Computed values

Formula, Space group, Theory, Result
Al₄CdSb₄Te, R3m, PET-OMAD-S (machine-learned potential), "conventional cell volume (hexagonal axes, 30 atoms) 900.5 Å³; volume per atom 30.02 Å³"
TlNi₂S₃ (thallium nickel sulfide), P-3m1, DFT-r2SCAN, unit cell volume (Z = 2) 231.8 Å³
NbRu intermetallic, R-3m, DFT-PBEsol, "unit cell volume (hexagonal axes, Z = 3) 92.60 Å³"
YCu₉Sn₂ intermetallic, P4/mbm, DFT-r2SCAN, unit cell volume (24 atoms) 347.3 Å³; volume per atom 14.47 Å³
Bi₂Sb₂S₃Te₃, P2/m, BEEF-vdW, unit cell volume 324.0 Å³; number of formula units Z 1; volume per atom 32.40 Å³
CuCoAl2, P4/mmm, WC, conventional cell volume 48.43 Å³; number of atoms in the cell 4; volume per atom 12.11 Å³
Na4Br3Cl, Pm-3m, rev-vdW-DF2, conventional cell volume 201.3 Å³; number of formula units Z 1
PdTe₅ (palladium telluride), P-1, PET-OMat-S (machine-learned potential), unit-cell volume 178.3 Å³; number of atoms in the cell 6